Calculated properties

Sc$_{4}$MgHf (space group #123) by DFT-r2SCAN -> E$_{hull}$ 52 meV atom⁻¹, cohesion energy 3.99 eV atom⁻¹, DOS(E$_{F}$) 0.68 per eV per atom, Sommerfeld parameter γ from the bare DOS at E$_{F}$ 9.66 mJ/(mol K²), mass density 4.42 g/cc, formation energy per atom including spin-orbit coupling 0.034 eV atom⁻¹
Ti3Ru2Ir (space group P4/mmm) by DFT-r2SCAN -> E$_{hull}$ 25 meV atom⁻¹, cohesion energy 6.49 eV atom⁻¹, DOS(E$_{F}$) 0.52 per eV per atom, Sommerfeld parameter γ from the bare DOS at E$_{F}$ 7.38 mJ/(mol K²), mass density 10.23 g/cc, formation energy per atom including spin-orbit coupling -0.857 eV atom⁻¹
Ag$_{3}$CrF$_{7}$ (space group #65) by r2SCAN+U -> E$_{hull}$ 0.0 meV atom⁻¹, DOS(E$_{F}$) 0.41 per eV per atom, Sommerfeld parameter γ from the bare DOS at E$_{F}$ 10.6 mJ/(mol K²), mass density 5.50 g/cc
Y4SiTe2Se (space group P2/m) by r2SCAN+rVV10 -> E$_{hull}$ 0.0 meV atom⁻¹, cohesion energy 5.36 eV atom⁻¹, DOS(E$_{F}$) 0.36 per eV per atom, Sommerfeld parameter γ from the bare DOS at E$_{F}$ 6.80 mJ/(mol K²), mass density 5.58 g/cc, formation energy per atom including spin-orbit coupling -1.616 eV atom⁻¹
Zr$_{3}$Ir$_{2}$Si$_{3}$ (space group #63) by DFT-r2SCAN -> E$_{hull}$ 41 meV atom⁻¹, cohesion energy 6.77 eV atom⁻¹, DOS(E$_{F}$) 0.59 per eV per atom, Sommerfeld parameter γ from the bare DOS at E$_{F}$ 11.12 mJ/(mol K²), mass density 9.26 g/cc, formation energy per atom including spin-orbit coupling -1.100 eV atom⁻¹
Nb$_{2}$WSe$_{6}$ (space group #12) by r2SCAN+rVV10 -> E$_{hull}$ 88 meV atom⁻¹, cohesion energy 5.03 eV atom⁻¹, DOS(E$_{F}$) 0.30 per eV per atom, Sommerfeld parameter γ from the bare DOS at E$_{F}$ 6.30 mJ/(mol K²), mass density 7.09 g/cc, formation energy per atom including spin-orbit coupling -0.784 eV atom⁻¹
Hf$_{2}$Ta$_{2}$C$_{3}$ (space group #12) by DFT-r2SCAN -> E$_{hull}$ 39 meV atom⁻¹, cohesion energy 8.24 eV atom⁻¹, DOS(E$_{F}$) 0.28 per eV per atom, Sommerfeld parameter γ from the bare DOS at E$_{F}$ 4.69 mJ/(mol K²), mass density 13.48 g/cc, formation energy per atom including spin-orbit coupling -0.884 eV atom⁻¹
V$_{7}$S$_{8}$ (space group #5) by DFT-r2SCAN -> E$_{hull}$ 23 meV atom⁻¹, cohesion energy 5.04 eV atom⁻¹, DOS(E$_{F}$) 0.78 per eV per atom, Sommerfeld parameter γ from the bare DOS at E$_{F}$ 27.6 mJ/(mol K²), mass density 4.21 g/cc [lab value: V7S8 (eliopoulosite, P3221): density 4.545 g/cm³ (single crystal, from X-ray cell and empirical formula with minor Ni, Fe, Co, Mo, X-ray density)]